Simulation summary

C2NbSiTi2 (P-6m2, hexagonal) by HSE06 → unit cell volume (Z = 2) 145.3 Å³
Ag7Au3 (C2/m, monoclinic) by EAM (force field) → cell volume V 336.2 Å³, number of formula units Z 2
Al2CS (R3m, rhombohedral) by PET-MAD-S 1.6 (machine-learned potential) → cell volume (hexagonal axes, Z = 3) 184.2 Å³
cubic perovskite potassium vanadium trifluoride by MACE-MPA-0+D3(BJ) (machine-learned potential) (remark: not the ground state) → volume of the unit cell 73.98 Å³, number of formula units Z 1
At2HY (P63/mmc, hexagonal) by HSE06+D3 → cell volume V 229.0 Å³, number of formula units Z 2
CaTmCuSe2S (Cmcm) by r2SCAN → volume of the conventional unit cell (24 atoms) 517.2 Å³
B2O5Si (P-6, hexagonal) by r2SCAN → unit-cell volume (Z = 2) 361.1 Å³
Cl6PdTl2 (Fm-3m, cubic) by MACE-MPA-0 (machine-learned potential) → unit-cell volume (Z = 4) 996.2 Å³